We ran HSE06 with spin–orbit coupling on positive charge carriers (holes) in tetragonal GaInSe4Zn (space group #82) and found that its largest ratio of power factor to scattering time at 300 K is 8.1 ×10¹⁰ W/(m K² s), its largest ratio of power factor to scattering time at 600 K is 29 ×10¹⁰ W/(m K² s) and its largest ratio of power factor to scattering time at 900 K is 55 ×10¹⁰ W/(m K² s). When negative charge carriers (e⁻) in monoclinic GaInO5Sn (space group #10) is calculated with r²SCAN with spin–orbit coupling, the largest ratio of power factor to scattering time at 300 K is 2.1 ×10¹⁰ W/(m K² s), the largest ratio of power factor to scattering time at 600 K is 5.7 ×10¹⁰ W/(m K² s) and the largest ratio of power factor to scattering time at 900 K is 10 ×10¹⁰ W/(m K² s). When negative charge carriers (e⁻) in cubic perovskite CdCl3Cs is calculated with HSE06 with spin–orbit coupling, the largest ratio of power factor to scattering time at 300 K is 2.2 ×10¹⁰ W/(m K² s), the largest ratio of power factor to scattering time at 600 K is 6.0 ×10¹⁰ W/(m K² s) and the largest ratio of power factor to scattering time at 900 K is 11 ×10¹⁰ W/(m K² s). When positive charge carriers (holes) in cubic Ag2O is calculated with HSE06 with spin–orbit coupling, the largest ratio of power factor to scattering time at 300 K is 8.2 ×10¹⁰ W/(m K² s), the largest ratio of power factor to scattering time at 600 K is 27 ×10¹⁰ W/(m K² s) and the largest ratio of power factor to scattering time at 900 K is 48 ×10¹⁰ W/(m K² s). We ran HSE06 with spin–orbit coupling on negative charge carriers (e⁻) in monoclinic Cu3PSSe3 (space group #8) and found that its maximum power factor per unit relaxation time (PF/τ) for Seebeck magnitudes ≥ 100 μV/K at 300 K is 4.7 ×10¹⁰ W/(m K² s) and its maximum power factor per unit relaxation time (PF/τ) for Seebeck magnitudes ≥ 100 μV/K at 600 K is 17 ×10¹⁰ W/(m K² s). We ran HSE06 with spin–orbit coupling on negative charge carriers (e⁻) in α-Ge3N4 and found that its largest ratio of power factor to scattering time at 300 K is 2.1 ×10¹⁰ W/(m K² s), its largest ratio of power factor to scattering time at 600 K is 5.9 ×10¹⁰ W/(m K² s) and its largest ratio of power factor to scattering time at 900 K is 11 ×10¹⁰ W/(m K² s). When negative charge carriers (e⁻) in α-O7P2Sn2 (space group #14) is calculated with HSE06 with spin–orbit coupling, the largest ratio of power factor to scattering time at 300 K is 8.6 ×10¹⁰ W/(m K² s), the largest ratio of power factor to scattering time at 600 K is 24 ×10¹⁰ W/(m K² s) and the largest ratio of power factor to scattering time at 900 K is 36 ×10¹⁰ W/(m K² s). When positive charge carriers (holes) in hexagonal BCdLiO3 (space group #174) is calculated with HSE06 with spin–orbit coupling, the largest ratio of power factor to scattering time at 300 K is 5.6 ×10¹⁰ W/(m K² s), the largest ratio of power factor to scattering time at 600 K is 12 ×10¹⁰ W/(m K² s) and the largest ratio of power factor to scattering time at 900 K is 15 ×10¹⁰ W/(m K² s).